First-principles data

r²SCAN run on C3Si2Ti5 (R-3m), (0001) surface, outermost layer Si, subsurface Ti and C finished: E_vac − EF = 5.06 eV